Formula  Symmetry  System  Theory  Remark  Result
tantalum titanium silicide (TaTi3Si4)  Pm  -  r²SCAN+SOC  -  E_f -0.73 eV/atom
A15 V3Au  -  substitutional Mg on the Au site (Mg_Au), 1 in 8  PBEsol  -  density of states within about 0.4 eV of the Fermi energy 1.337 states/eV per atom
Sr10Fe5WMo4O30  P-1  -  r²SCAN+U shifted to the HSE06 gap  -  static refractive index n(0) 2.62; electronic part of the relative permittivity (ε_el) 6.86; refractive index at a wavelength of 589 nm 1.94; zero-frequency electronic birefringence Δn(0) 0.315; Δn at 589 nm 0.518; threshold energy for direct absorption of 1 per micrometer 1.08 eV
LiBaGe2  Pnma  -  r²SCAN  -  resistivity ρ_a at T = 300 K 22 uOhm cm; ρ_b(300 K) 26 uOhm cm; resistivity ρ_c at T = 300 K 360 uOhm cm
C5H4BrClCuN  P2_1/c  -  r²SCAN+rVV10  -  stiffness coefficient c44 5.3 GPa; stiffness coefficient c55 3.7 GPa; stiffness coefficient c66 3.6 GPa; stiffness coefficient c15 1.2 GPa; stiffness coefficient c25 0.4 GPa; stiffness coefficient c35 -1.5 GPa
cesium barium zinc fluoride (Cs2BaZn3F12)  R-3m  -  r²SCAN  -  per-atom electron population of the occupied Cs(5p) states 6.0; Cs 5p-band center vs. E_F (occupied states) -4.98 eV; per-atom electron population of the occupied Ba(5p) states 5.9; Ba 5p-band center vs. E_F (occupied states) -9.27 eV; per-atom electron population of the occupied Zn(3d) states 9.7; Zn 3d-band center vs. E_F (occupied states) -4.36 eV
YCuSeS  P3m1  at 300 K  r²SCAN  -  frequency at 50% cumulative lattice thermal conductivity 33 cm⁻¹; frequency at 90% cumulative lattice thermal conductivity 89 cm⁻¹
lutetium scandium palladium silicide (LuSc2Pd4Si4)  Immm  -  r²SCAN  -  Im ε_inter at ħω = 0.5 eV 24; Im ε_inter at ħω = 0.75 eV 19; Im ε_inter at ħω = 1 eV 13; Im ε_inter at ħω = 1.25 eV 14; Im ε_inter at ħω = 1.5 eV 22; Im ε_inter at ħω = 2 eV 19
MoS2 (0001) (P6_3/mmc) deposited on AgAlSe2 (103) (I-42d)  -  -  r²SCAN+rVV10 with HSE06 band edges  -  hole barrier from MoS2 into AgAlSe2 0.60 eV; electron barrier from AgAlSe2 into MoS2 -0.26 eV
GeBiTe3  R-3  -  PBEsol+D3(BJ)  -  isotropic shear modulus μ (Hill approximation) 21.49 GPa; Young's modulus (Voigt–Reuss–Hill average) 54.53 GPa; C11 73.17 GPa; C12 21.94 GPa; C13 28.32 GPa; C33 52.73 GPa
calcium ruthenium gallium carbide (Ca2Ru2Ga2C)  C2/m  -  r²SCAN  -  magnitude of the Ru quadrupole coupling constant 66.1 MHz; highest pure quadrupole resonance frequency of ruthenium 18.6 MHz; main component V_zz of the EFG tensor at Ga 5.97 ×10²¹ V/m²; EFG asymmetry parameter η at the Ga site 0.70; magnitude of the Ga quadrupole coupling constant 24.7 MHz; highest pure quadrupole resonance frequency of gallium 13.3 MHz
Co5GaC2  Immm  -  MACE-MPA-0 (machine-learned potential)  not the ground state  E_f -0.02 eV/atom
YCuBi2 intermetallic  P4/nmm  -  r²SCAN+rVV10  -  Im ε_inter at ħω = 0.5 eV 50; Im ε_inter at ħω = 0.75 eV 23; Im ε_inter at ħω = 1 eV 19; Im ε_inter at ħω = 1.25 eV 17; Im ε_inter at ħω = 1.5 eV 21; Im ε_inter at ħω = 2 eV 21
cadmium antimonide (CdSb2)  I4_122  -  LDA  -  lowest q = 0 optical phonon frequency ν_opt (minus sign if imaginary) 31.84 cm⁻¹
chalcopyrite zinc tin diarsenide  I-42d  -  r²SCAN0  -  bulk modulus B 67 GPa
IrPd3Ga4 intermetallic  R3  -  r²SCAN  -  real part ε_1 of the complex permittivity for 633 nm light 4.3; ε_2 at 633 nm 17
calcium magnesium nitride (CaMg2N2)  P-3m1  (10-11) surface  r²SCAN  -  surface energy 1.04 J/m2
TaNb3As2P2  Cm  -2.4% biaxial strain in the (001) plane  r²SCAN  -  elastic strain energy 18.62 meV per atom; average in-plane stress (σ_xx + σ_yy)/2 (tensile > 0) -7.615 GPa
Ir4PtAl5 intermetallic  P4/mmm  -  r²SCAN  -  absorption cross section per particle volume (C_abs/V) for a small sphere immersed in water, 400 to 700 nm 20 μm²/μm³; absorption cross section per particle volume (C_abs/V) for a small sphere immersed in water, 700 to 1350 nm 5.8 μm²/μm³
AgTa(PO4)2  C2/m  -  r²SCAN  -  Frohlich constant for electrons 4.30; polaron binding energy for electrons 293 meV; mean longitudinal optical phonon energy 67 meV
scandium nickel boride (ScNi3B2)  P6/mmm  -  PET-OMat-S (machine-learned potential)  without LO-TO splitting  top zone-centre optical mode 604 cm⁻¹
calcium copper arsenide (CaCuAs)  P6_3/mmc  Cu vacancy defect (VCu)  r²SCAN with HSE06 band edges  Its formation energy is below zero at every Fermi level, so either the crystal takes up this defect in bulk, or a competing phase that would limit it isn't listed  (0/-) acceptor level above the valence band 0.01 eV; (0/-) acceptor level below the conduction band 0.51 eV
Ba2ZnBi6 intermetallic  C2/m  -  r²SCAN+rVV10  -  width of the energy range where the principal components of Re ε differ in sign 0.00 eV; average imaginary part of the interband relative permittivity (800–2500 nm) 47
Pd3CuZn4  P4/mmm  -  r²SCAN  -  minimum copper–zinc bond distance d_min 2.53 Å; minimum palladium–zinc bond distance d_min 2.62 Å
C6H4Br2O2S  Pc  -2% biaxial strain in the (001) plane  r²SCAN+D3(BJ)  -  calculated smallest direct gap 3.250 eV
Ba2SnBiSb  Pmmn  -  r²SCAN+rVV10  -  main component V_zz of the EFG tensor at Bi -102 ×10²¹ V/m²; EFG asymmetry parameter η at the Bi site 0.30; magnitude of the Bi quadrupole coupling constant 1040 MHz; highest pure quadrupole resonance frequency of bismuth 172 MHz; main component V_zz of the EFG tensor at Sb 35.5 ×10²¹ V/m²; EFG asymmetry parameter η at the Sb site 0.47
Mg2Ti2Ir2InAl  P-4m2  -  r²SCAN  -  volume 15.8 Å^3/atom
amorphous Ti59Nb28Si13 oxide  -  -  r²SCAN+rVV10  a learned potential made the glass  mass density 3.854 g cm⁻³; elastic modulus 89.182 GPa; mean cation coordination number 5.312; mean bond length 1.902 Å; formation energy per atom -3.092 eV/atom
YCu2B2C  I4/mmm  -  r²SCAN  -  CIE 1976 lightness 69; color coordinate a* 2; CIELAB b* (+ yellow, − blue) 1; C* (CIELAB color) 2
CoAl3 intermetallic  C2/m  -  r²SCAN  -  stiffness coefficient c44 95.0 GPa; stiffness coefficient c55 90.8 GPa; stiffness coefficient c66 86.9 GPa; stiffness coefficient c15 -19.8 GPa; stiffness coefficient c25 -13.8 GPa; stiffness coefficient c35 -6.8 GPa
cobalt gallium carbide (Co3GaC)  Pm-3m  -  AM05  -  volume 10.0 Å^3/atom
cesium sodium lanthanum chloride (CsNa2LaCl6)  R3  -  r²SCAN+D3(BJ)-ATM  -  lowest q = 0 optical phonon frequency ν_opt (minus sign if imaginary) 42.71 cm⁻¹; mean electronic dielectric constant ε_∞ 2.606; polarization-averaged long-wavelength refractive index 1.614; refractive index difference n_e − n_o -0.015